Calculated properties

According to r2SCAN+rVV10, Cs<sub>2</sub>SnAs<sub>2</sub> (cesium tin arsenide) (Ibam, #72) has a heat of formation of -0.60 eV per atom. At the r2SCAN meta-GGA level, SrIr<sub>2</sub>P<sub>2</sub> (strontium iridium phosphide) (P3<sub>2</sub>21, #154) shows a heat of formation of -1.04 eV per atom. According to r2SCAN meta-GGA, intermetallic CoAl<sub>3</sub> (Pnma, #62) has a heat of formation of -0.35 eV per atom. As measured, CoAl3 (phase not stated) has a formation enthalpy of -36.4 kcal/mol, or -0.395 eV/atom (298 K). According to r2SCAN meta-GGA, In3AlAs2Sb2 (Amm2) has a heat of formation of -0.32 eV per atom. According to DFT-LDA, BaIrRhC<sub>2</sub> (barium iridium rhodium carbide) (I-4m2, #119) has a heat of formation of 0.06 eV per atom. At the r2SCAN+U level, CoPdZrO<sub>6</sub> (cobalt palladium zirconium oxide) (P4<sub>2</sub>nm, #102) shows a heat of formation of -1.63 eV per atom. According to MACE-MPA-0 (machine-learned potential), a free-standing 2D crystal of S<sub>3</sub>Se<sub>2</sub>Sn<sub>3</sub>Te (Cm, #8) (1-layer-thick film) (remark: doubtful: it includes the strain energy of another functional's geometry) has a heat of formation of -0.29 eV per atom. According to r2SCAN meta-GGA, intermetallic BaIn<sub>7</sub>Sn<sub>5</sub> (Imm2, #44) has a heat of formation of -0.06 eV per atom. At the r2SCAN+SOC level, ordered InP<sub>0.25</sub>Sb<sub>0.75</sub> (P3m1, #156) (remark: doubtful: it includes the strain energy of another functional's geometry) shows a heat of formation of -0.23 eV per atom. At the r2SCAN+rVV10 level, HfTaMoS<sub>6</sub> (hafnium tantalum molybdenum sulfide) (R3, #146) shows a heat of formation of -1.29 eV per atom. According to DFT (PBEsol), chromium germanium carbide MAX phase (P6<sub>3</sub>/mmc, #194) has a heat of formation of -0.16 eV per atom. According to DFT (PBEsol), AsBiRh<sub>2</sub>S<sub>2</sub> (P2<sub>1</sub>, #4) has a heat of formation of -0.54 eV per atom. According to r2SCAN meta-GGA, intermetallic La<sub>3</sub>Pt<sub>8</sub>In (R3m, #160) has a heat of formation of -1.04 eV per atom. At the HSE06 hybrid DFT level, Ti<sub>2</sub>Sn<sub>3</sub>O<sub>10</sub> (titanium tin oxide) (P2<sub>1</sub>, #4) shows a heat of formation of -2.27 eV per atom. At the r2SCAN meta-GGA level, ScTi (Amm2) shows a heat of formation of 0.08 eV per atom. At the WC level, Al<sub>3</sub>Mg<sub>3</sub>O<sub>14</sub>Si<sub>2</sub>Ta (P321, #150) (remark: doubtful: it includes the strain energy of another functional's geometry) shows a heat of formation of -2.83 eV per atom. According to r2SCAN+rVV10, ordered CuAlSe<sub>1.5</sub>S<sub>0.5</sub> (C2, #5) has a heat of formation of -0.79 eV per atom. At the r2SCAN meta-GGA level, Cs<sub>2</sub>F<sub>3</sub>O<sub>8</sub>Rb<sub>3</sub>Sr<sub>2</sub>Ta<sub>2</sub> (C2, #5) shows a heat of formation of -2.93 eV per atom. At the HSE06 hybrid DFT level, intermetallic Ta<sub>7</sub>Ni<sub>6</sub> (R-3m, #166) (remark: doubtful: it includes the strain energy of another functional's geometry) shows a heat of formation of -0.20 eV per atom. At the r2SCAN meta-GGA level, Cd<sub>5</sub>MgSe<sub>4</sub>Te<sub>2</sub> (P3m1, #156) shows a heat of formation of -0.78 eV per atom. According to BLYP, Au2Cu (Pnma) (remark: doubtful: it includes the strain energy of another functional's geometry) has a heat of formation of 0.06 eV per atom. According to HSE06 hybrid DFT, BaNa2GeSSe3 (P1) has a heat of formation of -1.26 eV per atom. According to r2SCAN meta-GGA, Ba<sub>2</sub>MgF<sub>6</sub> (barium magnesium fluoride) (P-3m1, #164) has a heat of formation of -4.07 eV per atom. According to r2SCAN+D4, CdAs2 (P-3m1) has a heat of formation of 0.08 eV per atom. Experimentally, CdAs2 (I4122) has a formation enthalpy of -17.6 kJ/mol (298.15 K).